Calculated properties

Task: estimate the PBEsol+DMFT result for TiMn2B4 (Immm).
Answer: largest persistent d-electron local moment in the paramagnet 1.620 μ_B and largest equal-time local magnetic moment of any d shell 2.423 μ_B

Q: What does PBEsol+DMFT give for Fe6Ga3AlV2 (Immm, no. 71)?
A: The largest persistent d-electron local moment in the paramagnet is 0.387 μ_B, the largest equal-time local magnetic moment of any d shell is 1.742 μ_B and the mass enhancement factor is 1.485.